crystal & symmetry & functional & remark & result \\
\hline
CMoNb & No. 43 & r2SCAN & - & conventional cell volume (48 atoms) 630.7 Å³ \\
AgEuFSe & No. 129 & SevenNet-l3i5 (machine-learned potential) & - & volume of the unit cell 162.3 Å³; number of formula units Z 2 \\
Ba3CdON2 & P4/mmm & r2SCANh & - & unit cell volume 161.7 Å³; number of formula units Z 1 \\
Pt3W & No. 10 & r2SCAN & - & cell volume (Z = 2) 122.8 Å³ \\
alpha-Fe2O3 & R-3c & HSEsol & - & volume of the unit cell (hexagonal axes) 293.4 Å³; number of formula units Z 6; volume per atom 9.780 Å³ \\
CdMnV & No. 107 & PBEsol & - & conventional cell volume (6 atoms) 85.49 Å³ \\
In4AlSb5 & R3m & r2SCAN & - & unit cell volume (hexagonal axes) 1020 Å³; number of formula units Z 3 \\
As3Ti2Y & No. 139 & r2SCAN & - & cell volume V 237.6 Å³; number of atoms in the cell 12 \\
Ag4B9Se9 & No. 2 & r2SCAN & - & unit-cell volume 908.6 Å³; number of atoms in the cell 44 \\
EuMg2N2 & No. 164 & PBE & - & volume of the conventional unit cell (Z = 1) 70.60 Å³ \\
K2NbO6Ta & No. 44 & PBEsol & - & volume of the conventional unit cell 254.6 Å³; number of formula units Z 2 \\
In5AlAs4Sb2 & P3m1 & r2SCAN & - & unit cell volume (Z = 1) 356.2 Å³ \\
half-Heusler RhScTe & - & r2SCAN+rVV10 & - & unit cell volume 244.7 Å³; number of atoms in the cell 12 \\
BaHf3O9Sr2 & No. 123 & SevenNet-0 (machine-learned potential) & - & unit cell volume (Z = 1) 216.1 Å³ \\
CMoTi & No. 119 & r2SCAN & - & volume of the conventional unit cell (Z = 4) 155.4 Å³ \\
Al2Nb3TaV6 & No. 160 & PET-OMat-S (machine-learned potential) & - & unit cell volume (hexagonal axes) 553.1 Å³; number of formula units Z 3 \\
AsIn3Sb2 & No. 156 & LDA & - & volume of the unit cell (6 atoms) 190.4 Å³; volume per atom 31.74 Å³ \\
B4Ta3W3 & No. 38 & r2SCAN & - & cell volume (20 atoms) 239.6 Å³ \\
GeNaO4Rh & No. 62 & r2SCAN & - & unit-cell volume 282.0 Å³; number of atoms in the cell 28 \\
Gd2Lu2NiSr2Te5 & No. 8 & r2SCAN & - & unit cell volume 750.5 Å³; number of atoms in the cell 24 \\
Ni2InSb & P-6m2 & r2SCAN+rVV10 & - & unit cell volume 67.43 Å³; number of formula units Z 1 \\
CsCl-type RuSi & - & PBE & - & unit cell volume 25.30 Å³; number of formula units Z 1 \\
MoO6Sn2 & No. 65 & HSE06 & - & unit cell volume (36 atoms) 425.2 Å³ \\
V5Ru4Co & P4/mmm & PBEsol & - & unit-cell volume 128.0 Å³; number of atoms in the cell 10 \\
Cu3Sn & Immm & AM05 & - & cell volume 110.0 Å³; number of formula units Z 2; volume per atom 13.75 Å³ \\
MgS6Sr5 & No. 12 & r2SCAN & - & unit cell volume 622.8 Å³; number of formula units Z 2 \\
Co3Mn & No. 194 & PET-OMat-S (machine-learned potential) & doubtful: it relaxed to a cell whose proportions differ from the given one's by over 8% & cell volume V 82.13 Å³; number of formula units Z 2 \\
ordered Cs0.5K0.5NaTe & No. 99 & r2SCAN & - & conventional cell volume 229.2 Å³; number of atoms in the cell 6 \\
Au3InMn & No. 11 & r2SCAN & - & cell volume V 188.3 Å³; number of atoms in the cell 10 \\
Ge4Ni2Ru & No. 166 & r2SCAN & - & conventional cell volume (hexagonal axes, 21 atoms) 313.6 Å³ \\
orthorhombic BaO3Ti & - & r2SCAN & - & unit cell volume (Z = 2) 130.3 Å³ \\
As4W3 & No. 139 & PBEsol & - & volume of the conventional unit cell (14 atoms) 220.6 Å³ \\